## Nb3Ru (Pm-3n)
SCAN+rVV10 results
electronic density of states near the Fermi level (within about 0.2 eV): 0.656 states/eV per atom
relative energy E_rel (reference: P4/mmm structure): -1.70 meV per atom

## orthorhombic Al1 Ni1 Ta1 (Imma, orthorhombic), using the TaAgAl cell parameters
rev-vdW-DF2 results
electronic density of states near the Fermi level (within about 0.2 eV): 1.199 states/eV per atom

## orthorhombic Mo1 Re1 S2 Te2(110) surface (Imm2, orthorhombic), 15.0 Å thick
vdW-DF-cx results
electronic density of states near the Fermi level (within about 0.2 eV): 0.331 states/eV per atom

## orthorhombic Al1 Mo5 Nb1 Pt1 (Pmm2, orthorhombic)
r²SCAN+SOC results
electronic density of states near the Fermi level (within about 0.2 eV): 0.853 states/eV per atom

## fcc Ir(311) surface, 10.4 Å thick
HSE06 results
electronic density of states near the Fermi level (within about 0.2 eV): 0.806 states/eV per atom

## Ge3S2Te4 (P3m1), -0.5% biaxial strain in the (0001) plane
HSE06 results
electronic density of states near the Fermi level (within about 0.2 eV): 0.503 states/eV per atom

## cubic Co2 Si1 Ti1 (Fm-3m, cubic)
r²SCAN-L results
electronic density of states near the Fermi level (within about 0.2 eV): 0.244 states/eV per atom
average Fermi velocity: 3.758 10⁵ m/s
degree of spin polarisation around EF: 99.99 %
largest local spin magnetic moment μ_spin: 1.047 μB

## rhombohedral Pd6 Se1 (R-3m, rhombohedral)
SCAN results
electronic density of states near the Fermi level (within about 0.2 eV): 0.769 states/eV per atom